Calculated properties

| crystal | space group | case | functional | remark | result |
|---|---|---|---|---|---|
| TiZr3Hf3N8 | R-3m, #166 | - | r2SCAN | - | plasma frequency 5.40 eV; rms Fermi velocity 7.55 ×10⁵ m/s; resistivity times mean free path 13.7 ×10⁻¹⁶ Ω m² |
| Fe5PtPdNi | Amm2 | +1% biaxial strain in the (001) plane, other dimensions held | PBEsol | - | mean distance to the nearest neighbour 2.573 Å; shortest distance from Pt to its first shell of neighbours 2.567 Å; longest distance from Pt to its first shell of neighbours 2.629 Å |
| AlRh3La2Si4 | P-4m2, #115 | - | r2SCAN | - | permittivity at 633 nm (ε1) -0.69; permittivity at 633 nm (ε2) 11 |
| ZrScY2As4 | P2/m, #10 | - | r2SCAN | - | permittivity at 633 nm (ε1) 10; permittivity at 633 nm (ε2) 9.8 |
| Ga3RuSc3Si2 | P-62m, #189 | - | r2SCAN | - | permittivity at 633 nm (ε1) 9.6; permittivity at 633 nm (ε2) 19 |
| VCrY2O8 | F222, #22 | - | r²SCAN+U shifted to the HSE06 gap | - | calculated onset above band gap 0.34 eV; onset of direct absorption at 10 per μm 4.63 eV; direct absorption at 589 nm 0.00 per μm; efficiency of an ideal solar cell 0.5 μm thick by direct absorption 5.5 % |
| Co8IrS8 | Fm-3m | - | r2SCAN | - | colour CIELAB (L*) 80; colour CIELAB (a*) -3; colour CIELAB (b*) 2; colour CIELAB (C*) 4 |
| Zn5Au3 | C2/m, #12 | - | r2SCAN | - | reflectance (450 nm) 77 %; reflectance (550 nm) 77 %; reflectance (633 nm) 76 %; reflectance (650 nm) 75 % |
| ZnAu6La2 | P-3m1, #164 | - | r2SCAN | - | states at the Fermi level per eV per atom of its element (La 5d) 0.76; states at the Fermi level per eV per atom of its element (La 4f) 0.10; states at the Fermi level per eV per atom of its element (Au 5d) 0.058; states at the Fermi level per eV per atom of its element (Zn 3d) 0.007 |
| Y8AsP3Te4 | R-3m, #166 | - | r²SCAN+rVV10 | metallic, and in good metals electrons carry most of the heat | bulk over shear modulus 1.54; longitudinal sound speed 5.10 km/s; transverse sound speed 3.01 km/s; mean sound speed 3.33 km/s; Debye temperature 335 K; minimum lattice thermal conductivity 0.71 W/(m K) |
| Cu2ZnGeS3.583Se0.417 | I-42m, #121 | statistically disordered mixed crystal | HSE06 | - | gaps to the conduction edge at other points (zone-boundary point k = (0.5, 0.5, 0)) 1.74 eV |
| perovskite GdScO3(110)/antifluorite Li2O(111) interface | - | - | r²SCAN+rVV10 with HSE06 band edges | 4f levels left out | valence offset (film less substrate) -0.55 eV; conduction offset (film less substrate) -0.93 eV |
| TiRuSn | Pnma | 119Sn Mössbauer spectrum | r2SCAN | - | isomer shift against CaSnO3 or SnO2 (Sn) 1.44 mm/s; quadrupole splitting (Sn) -0.94 mm/s; field gradient Vzz (Sn) 11.3 ×10²¹ V/m²; field gradient's asymmetry (Sn) 0.07 |
| amorphous Al2O3 | - | interstitial Co, mean over sites | r2SCAN | the same calculation in HSE06 failed its lab check; a learned potential made the glass | transition level above valence band (+3/+2) -0.50 eV; transition level above valence band (+2/+1) 1.90 eV; transition level above valence band (+1/0) 3.52 eV |
| Ga2ZnRh2Mg | P-3m1, #164 | - | LDA | - | calculated band gap 0.00 eV |
| RuMg3 | Pmmn, #59 | - | r2SCAN | - | unscreened plasma energy of free electrons 2.91 eV; least unscreened plasma energy over polarisations 2.62 eV; lowest plasmon 13.83 eV; plasmonic quality −ε1/ε2 at 633 nm 0.10; sunlight absorbed by an opaque piece 42 %; daylight through a 10 nm film 24 % |